When Au2Mg3Y2 (C2/m) is calculated with DFT-r2SCAN, the worst-axis resistivity scaling figure of merit ρ_0 × λ is 45.9 ×10⁻¹⁶ Ω m².
When PdSr8Ge2 (C2/m) is calculated with DFT-r2SCAN, the worst-axis resistivity scaling figure of merit ρ_0 × λ is 84.3 ×10⁻¹⁶ Ω m².
When TaCo2Ru (P4/mmm) is calculated with DFT-r2SCAN, the worst-axis resistivity scaling figure of merit ρ_0 × λ is 13.2 ×10⁻¹⁶ Ω m².
We ran DFT-r2SCAN on Ca2ScRh5B2 (P4/mbm) and found that its worst-axis resistivity scaling figure of merit ρ_0 × λ is 18.4 ×10⁻¹⁶ Ω m².
We ran DFT-r2SCAN on TiHf2CaN4 (Imma) and found that its worst-axis resistivity scaling figure of merit ρ_0 × λ is 18.4 ×10⁻¹⁶ Ω m².
When Sm3Rh (Pnma) is calculated with DFT-r2SCAN, the worst-axis resistivity scaling figure of merit ρ_0 × λ is 37.8 ×10⁻¹⁶ Ω m² and the degree of spin polarization of the current is 0.0 %.
We ran DFT-r2SCAN on Nb3Ca2Ge4 (P2_1/c) and found that its worst-axis resistivity scaling figure of merit ρ_0 × λ is 50.9 ×10⁻¹⁶ Ω m².
When ZnPd2Nb (P4/mmm) is calculated with DFT-r2SCAN, the worst-axis resistivity scaling figure of merit ρ_0 × λ is 11.9 ×10⁻¹⁶ Ω m².
We ran DFT-r2SCAN on Ba2NiPt6Si (R-3m) and found that its worst-axis resistivity scaling figure of merit ρ_0 × λ is 103 ×10⁻¹⁶ Ω m².
When Ni2Zr3Si4 (C2/m) is calculated with DFT-r2SCAN, the worst-axis resistivity scaling figure of merit ρ_0 × λ is 30.8 ×10⁻¹⁶ Ω m².
When In4Cu2Ca (Pnma) is calculated with DFT-r2SCAN, the worst-axis resistivity scaling figure of merit ρ_0 × λ is 48.9 ×10⁻¹⁶ Ω m².
We ran DFT-r2SCAN on Cr2VSi (Ama2) and found that its worst-axis resistivity scaling figure of merit ρ_0 × λ is 19.9 ×10⁻¹⁶ Ω m².
We ran DFT-r2SCAN on W5V5Ti2 (P3m1) and found that its worst-axis resistivity scaling figure of merit ρ_0 × λ is 10.1 ×10⁻¹⁶ Ω m² and its degree of spin polarization of the current is 26 %.
When CoV12Si3 (Pmmm) is calculated with DFT-r2SCAN, the worst-axis resistivity scaling figure of merit ρ_0 × λ is 20.7 ×10⁻¹⁶ Ω m².
When Zn2RhNb (Pmmn) is calculated with DFT-r2SCAN, the worst-axis resistivity scaling figure of merit ρ_0 × λ is 34.9 ×10⁻¹⁶ Ω m².
We ran DFT-r2SCAN on Au3NiAs8 (R-3) and found that its worst-axis resistivity scaling figure of merit ρ_0 × λ is 15.3 ×10⁻¹⁶ Ω m².